Computed values

* CrIr$_9$W$_2$ in P4/mmm: r2SCAN (remark: metallic, and in good metals electrons carry most of the heat) B/G 1.51, compressional wave velocity 5.57 km/s, transverse sound velocity 3.30 km/s, mean acoustic wave velocity 3.65 km/s, T$_D$ 448 K, κ$_{min}$ 1.1 W/mK